Simulation summary

r²SCAN run on Sr2SiO4 (P2_1/m, No. 11) finished: heat of formation = -3.2 eV per atom; vs observed: Sr2SiO4 (phase not stated): formation enthalpy = -549.99 kcal/mol (298 K)
r²SCAN run on LiBaUN3 (P21/m) finished: heat of formation = -1.2 eV per atom